Computed values

| formula | space group | functional | result |
|---|---|---|---|
| Zn5Ga3 | Cmmm | r2SCAN | formation energy relative to the convex hull 79 meV/atom; cohesive energy (E_coh) 1.91 eV per atom; N(EF) 0.28 per eV per atom; bare Sommerfeld coefficient 5.20 mJ/(mol K²); mass density 7.22 g cm⁻³ |
| YPt2Ga3 | C2/m | r2SCAN | formation energy relative to the convex hull 38 meV/atom; cohesive energy (E_coh) 4.91 eV per atom; N(EF) 0.41 per eV per atom; bare Sommerfeld coefficient 5.76 mJ/(mol K²); mass density 10.65 g cm⁻³; E_form (SOC) -0.893 eV per atom |
| TlVO3 | Pbcm | r2SCAN | vibrational entropy S_vib at T = 50 K 36.0 J/(mol K); vibrational entropy S_vib at T = 100 K 70.5 J/(mol K); vibrational entropy S_vib at T = 200 K 121.0 J/(mol K); vibrational entropy S_vib at T = 298 K 157.5 J/(mol K); vibrational entropy S_vib at T = 600 K 232.0 J/(mol K); vibrational entropy S_vib at T = 1000 K 292.0 J/(mol K) |
| Sc3NiSi3 | C2/m | r2SCAN | constant-volume heat capacity at 50 K 20.3 J/(mol K); constant-volume heat capacity at 100 K 74.2 J/(mol K); constant-volume heat capacity at 200 K 134.4 J/(mol K); constant-volume heat capacity at 298 K 154.0 J/(mol K); constant-volume heat capacity at 600 K 169.4 J/(mol K); constant-volume heat capacity at 1000 K 172.9 J/(mol K) |